Computed values

* CoI3 [C2/m]: r2SCAN computed smallest direct gap 0.934 eV
* C14H12O8S4 [P-1], pressurized to 1.5 GPa: rVV10 computed smallest direct gap 0.655 eV
* NaBaTiBiO6 [F-43m], with the lattice vectors of NaSrTiBiO6: mBJ computed smallest direct gap 1.737 eV
* MgSO4(110) surface [I41/amd], slab thickness = 11.6 Å: HSE06 computed smallest direct gap 7.175 eV
* AlVO4 [F-43m], (001) biaxial strain, ε = +1%: PBEsol computed smallest direct gap 3.522 eV
* Al4NP2As [Cm]: HSE06 computed smallest direct gap 1.104 eV, hole mass (harmonic mean over directions) 0.458 m_e
* GeSi2 [Imma], +1% uniaxial strain along [010], other dimensions held: r2SCAN computed smallest direct gap 1.145 eV
* Li2InGaSe4 [I-4], +2% [001] uniaxial strain: HSE06 computed smallest direct gap 2.847 eV
* Ga7AlTeSe7 [P3m1], pressurized to 4 GPa: rev-vdW-DF2 computed smallest direct gap 0.677 eV
* BeZn3Te4 [P-4m2], (100) biaxial strain, ε = +2.4%: OFR2 computed smallest direct gap 1.607 eV
* SiH4 [I-43m], -1.6% biaxial strain in the (111) plane: LDA computed smallest direct gap 5.655 eV
* Rb2LiIrH6(11-20) surface [P-3m1], slab thickness = 5.9 Å: LDA computed smallest direct gap 2.832 eV
* Ag2HgGeS2Te2 [Aem2]: PBE0 computed smallest direct gap 1.683 eV, median energy of the optical transitions 5.199 eV
* Zr2Se3Te [Cc], two-dimensional (2D) nanosheet, 1 layer thick: HSE06+D3 computed smallest direct gap 0.799 eV
* Ca2TeCl2 [P-3m1]: HSE03 computed smallest direct gap 3.861 eV
* SiGe4C3 [I-42m], (100) biaxial strain, ε = +4.5%: HSEsol computed smallest direct gap 0.775 eV